crystal & symmetry & measured & functional & result \\
\hline
V3TeBr7 & P3m1 & - & r2SCAN+rVV10 & density 4.84 g/cm³; energy above competing phases 71 meV/atom; cohesive energy 3.57 eV/atom \\
BaGaSn2 & I4/mmm & - & DFT-r2SCAN & density 5.86 g/cm³; cohesive energy 3.26 eV/atom; states at Fermi level 0.40 per eV per atom \\
LuThPt & Cmcm & - & DFT-r2SCAN & density 13.19 g/cm³; cohesive energy 6.16 eV/atom; states at Fermi level 0.81 per eV per atom \\
PaOF3 & C2/m & - & r2SCAN+rVV10 & density 7.17 g/cm³; cohesive energy 6.43 eV/atom \\
BSO4F & Cc & - & DFT-r2SCAN & density 2.65 g/cm³; energy above competing phases -8 meV/atom; cohesive energy 4.93 eV/atom \\
Ca7Zn4Ga4 & Immm & - & r2SCAN+rVV10 & density 3.69 g/cm³; energy above competing phases 21 meV/atom; cohesive energy 2.69 eV/atom; states at Fermi level 0.59 per eV per atom \\
Ca3Ir3Ge5 & R3m & - & DFT-r2SCAN & density 7.66 g/cm³; energy above competing phases 159 meV/atom; cohesive energy 4.83 eV/atom; states at Fermi level 0.41 per eV per atom \\
BaLa2PdO5 & P4/mbm & - & DFT-r2SCAN & density 7.09 g/cm³; energy above competing phases -29 meV/atom; cohesive energy 6.03 eV/atom \\
Fr3BP2 & P2_1/c & - & r2SCAN+rVV10 & density 5.17 g/cm³; energy above competing phases 17 meV/atom \\
TlCuMnS2 & I-4m2 & - & DFT-r2SCAN & density 6.24 g/cm³; energy above competing phases -13 meV/atom; cohesive energy 3.70 eV/atom \\
B-tantalum pentoxide & - & Ta2O5 (orthorhombic): density = 8.02 g/cm³ (theoretical density); Ta2O5 (phase not stated): cohesive energy = 7.16 eV per atom (atomization enthalpy at 298 K, from measured heats, thermochemical cycle) & DFT-r2SCAN & density 8.75 g/cm³; energy above competing phases -112 meV/atom; cohesive energy 7.39 eV/atom \\
Nd2Ge2O7 (neodymium pyrogermanate) & P2_1/c & Nd2Ge2O7 (phase not stated): density = 6.16 g/cm³ & DFT-r2SCAN & density 6.22 g/cm³; energy above competing phases 15 meV/atom \\
As (arsenic) & P-3m1 & As (R-3m): cohesive energy = 302 kJ/mol, or 3.13 eV per atom (atomisation enthalpy); As (phase not stated): density = 5.72 g/cm³ (293 K, one allotrope, not named) & r2SCAN+rVV10 & density 4.95 g/cm³; energy above competing phases 106 meV/atom; cohesive energy 2.96 eV/atom; states at Fermi level 0.41 per eV per atom \\
LaFeO3 (lanthanum ferrite) & R-3 & LaFeO3 (orthorhombic perovskite, Pbnm, Pnma): density = 6.705 g/cm³ (powder, XRD Rietveld refinement) & r2SCAN+U & density 6.00 g/cm³ \\
Th3HgN & Pm-3m & - & DFT-r2SCAN & density 12.20 g/cm³; cohesive energy 5.37 eV/atom; states at Fermi level 0.882 per eV per atom \\
Tl2FeF5 & Cmc2_1 & - & DFT-PBE & density 5.67 g/cm³; energy above competing phases 6 meV/atom; cohesive energy 3.86 eV/atom \\
HfNiGa & P-62m & - & DFT-r2SCAN & density 11.20 g/cm³; energy above competing phases -64 meV/atom; cohesive energy 5.29 eV/atom; states at Fermi level 0.25 per eV per atom \\
Cu3PSeS3 & Pc & - & r2SCAN+rVV10 & density 4.66 g/cm³; energy above competing phases 0 meV/atom; cohesive energy 3.82 eV/atom \\
FeNbTe3 & P2_1/m & - & r2SCAN+rVV10 & density 6.59 g/cm³; energy above competing phases 6 meV/atom; cohesive energy 4.20 eV/atom \\
Sm3Ir2Pt2Al4 & Immm & - & DFT-PBE & density 10.30 g/cm³; energy above competing phases 20 meV/atom; states at Fermi level 0.53 per eV per atom \\
Ta6Co7 & R-3m & - & DFT-r2SCAN & density 14.21 g/cm³; energy above competing phases 65 meV/atom; cohesive energy 6.34 eV/atom \\
CaNi5GeSi2 & Cmcm & - & DFT-r2SCAN & density 6.13 g/cm³; energy above competing phases -2 meV/atom; cohesive energy 4.84 eV/atom; states at Fermi level 0.44 per eV per atom \\
BaAg2Sb2 & I4/mmm & - & r2SCAN+rVV10 & density 7.27 g/cm³; energy above competing phases 24 meV/atom; cohesive energy 3.38 eV/atom; states at Fermi level 0.36 per eV per atom \\
LuMgBC2 & I-4m2 & - & DFT-r2SCAN & density 4.59 g/cm³; energy above competing phases 173 meV/atom; cohesive energy 5.70 eV/atom \\